1. Pm-3m Sr3SnO(100) on R-3m Bi2Te3(0001): r2SCAN+rVV10 shortest distance across 3.09 Å
2. AuZn (110) [Pm-3m]/lanthanum disilicate (011) [P2_1/c] stack: r2SCAN+rVV10 shortest distance across 1.99 Å, interface dipole 2.49 eV
3. hafnium tritelluride (001) [P2_1/m]/potassium nickel trifluoride (110) [Pm-3m] stack: r2SCAN+rVV10 shortest distance across 3.38 Å, interface dipole 0.13 eV
4. I4/mcm Nb5Ge3(110) on P63mc MgTe(11-20): r2SCAN+rVV10 shortest distance across 2.62 Å, interface dipole -0.38 eV
5. iron (110) [Im-3m]/niobium diarsenide (001) [C2/m] stack: r2SCAN+rVV10 shortest distance across 2.42 Å, contact potential 0.822 eV
6. I4/mcm Co2B(101) on Pmc21 AlGaN2(010) [wurtzite (10-10)]: r2SCAN+rVV10 shortest distance across 1.54 Å, interface dipole 0.32 eV
7. carbon (110) [Fd-3m]/scandium(III) sulfide (001) [Fddd] stack: r2SCAN+rVV10 shortest distance across 1.96 Å
8. SrCaGe (001) [Pnma]/gallium phosphide (100) [F-43m] stack: r2SCAN+rVV10 shortest distance across 2.30 Å, interface dipole -3.19 eV
9. cobalt (0001) [P6_3/mmc]/boron nitride (111)B [F-43m] stack: r2SCAN+rVV10 shortest distance across 2.02 Å, interface dipole 0.628 eV
10. Ti8C5 (01-15) [R-3m]/aluminum nitride (10-10) [P6_3mc] stack: r2SCAN+rVV10 shortest distance across 1.95 Å
11. titanium aluminum carbide 312 (0001) [P6_3/mmc]/Ba2NF (0001) [R-3m] stack: r2SCAN+rVV10 shortest distance across 2.17 Å, interface dipole 2.71 eV
12. nickel arsenide (10-11) [P6_3/mmc]/indium monosulfide (100) [Pnnm] stack: r2SCAN+rVV10 shortest distance across 2.18 Å
13. lithium triborate (210) [Pna2_1]/silica (101) [P4_12_12] stack: r2SCAN+rVV10 shortest distance across 1.33 Å
14. tantalum hemicarbide (01-11) [P-3m1]/AlInAs2 (100) [P-4m2] [zincblende (110)] stack: r2SCAN+rVV10 shortest distance across 2.53 Å, interface dipole 0.28 eV
15. Fm-3m Ni(110) on F-43m AlSb(110): r2SCAN+rVV10 shortest distance across 2.41 Å, interface dipole -0.17 eV
16. tantalum arsenide (101) [I4_1md]/yttrium sulfide (10-1) [P2_1/m] stack: r2SCAN+rVV10 shortest distance across 2.47 Å, interface dipole 0.23 eV
17. niobium monoboride (111) [Cmcm]/indium nitride (10-10) [P6_3mc] stack: r2SCAN+rVV10 shortest distance across 1.43 Å, interface dipole -0.47 eV
18. Sc5Ge3 (0001) [P6_3/mcm]/gallium phosphide (111)B [F-43m] stack: r2SCAN+rVV10 shortest distance across 2.49 Å, interface dipole -1.39 eV
19. bismuth (01-12) [R-3m]/lead sulfide (100) [Fm-3m] stack: r2SCAN+rVV10 shortest distance across 3.41 Å, interface dipole 0.10 eV
20. gold (110) [Fm-3m]/Sr3SiO (100) [Pnma] stack: r2SCAN+rVV10 shortest distance across 2.36 Å, interface dipole 2.91 eV
21. Fm-3m VN(100) on P4/nmm Bi2OS2(001): r2SCAN+rVV10 shortest distance across 2.62 Å
22. zirconia (210) [Pca2_1]/disilicon dinitride oxide (100) [Cmc2_1] stack, coincidence cell 3: r2SCAN+rVV10 shortest distance across 1.68 Å
23. Pm (0001) [P6_3/mmc]/MgAl2Se4 (0001) [R-3m] stack: r2SCAN+rVV10 shortest distance across 2.83 Å, interface dipole -0.185 eV
24. Fm-3m Ag(111) on Immm Na2PtO2(001): r2SCAN+rVV10 shortest distance across 2.58 Å, interface dipole 1.79 eV
25. P21/m HfTe3(001) on R-3c InF3(01-12): r2SCAN+rVV10 shortest distance across 2.79 Å, interface dipole -0.115 eV
26. Cu15Si4 (110) [I-43d]/InGaP2 (112) [P-4m2] [zincblende (110)] stack: r2SCAN+rVV10 shortest distance across 2.24 Å, interface dipole -0.337 eV
27. V2GaC (0001) [P6_3/mmc]/tellurium (10-10) [P3_121] stack: r2SCAN+rVV10 shortest distance across 2.53 Å, interface dipole 0.32 eV
28. I4/mcm CoSn2(110) on P4/nmm Bi2OS2(001): r2SCAN+rVV10 shortest distance across 2.21 Å
29. rhodium monotelluride (10-10) [P6_3/mmc]/selenium (10-10) [P3_121] stack: r2SCAN+rVV10 shortest distance across 3.28 Å, interface dipole 0.09 eV
30. P4/mmm Sr2Nb5O9(001) on Imma SiB3(010): r2SCAN+rVV10 shortest distance across 1.73 Å, interface dipole -3.43 eV
31. niobium diselenide (0001) [P6_3/mmc]/zirconia (001) [P4_2/nmc] stack: r2SCAN+rVV10 shortest distance across 3.09 Å, interface dipole -0.0892 eV
32. zirconium silicon sulfide (001) [P4/nmm]/Rb2PaF7 (20-1) [C2/c] stack: r2SCAN+rVV10 shortest distance across 2.25 Å, interface dipole 0.36 eV